Calculated properties

compound; space group; functional; result
Li5ReO6; C2/m; r2SCAN+rVV10; "unit cell volume 202.1 Å³; number of formula units Z 2"
K3NaO2Rb2Te; No. 25; DFT-PBEsol; "conventional cell volume (9 atoms) 290.1 Å³; volume per atom 32.23 Å³"
4Hb-TaS2; P63/mmc; optB86b-vdW; "conventional cell volume 228.4 Å³; number of atoms in the cell 12; volume per atom 19.03 Å³"
Hf2O5Ti; No. 2; r2SCAN+U; conventional cell volume (48 atoms) 587.0 Å³
Ti2RuCu; P4mm; DFT-PBEsol; unit cell volume (4 atoms) 56.27 Å³
GeSSeSn; No. 6; rev-vdW-DF2; "volume of the unit cell 193.3 Å³; number of formula units Z 2"
LaSbTi2O6; R3; PET-OMat-S (machine-learned potential); "volume of the conventional unit cell (hexagonal axes) 386.4 Å³; number of formula units Z 3"
As2SrZn2; No. 129; DFT-PBEsol; "unit cell volume 207.1 Å³; number of atoms in the cell 10"
BiCs2Rb; No. 225; DFT-PBEsol; unit cell volume (16 atoms) 773.1 Å³
2H-CuAlO2; P63/mmc; PET-MAD-S 1.6 (machine-learned potential); "volume of the conventional unit cell 79.40 Å³; number of atoms in the cell 8; volume per atom 9.924 Å³"
AlLi3S4Sr; No. 23; DFT-PBE; "unit-cell volume 365.2 Å³; number of formula units Z 2"
Ti3Cu4; I4/mmm; MACE-MPA-0 (machine-learned potential); "cell volume 196.3 Å³; number of formula units Z 2"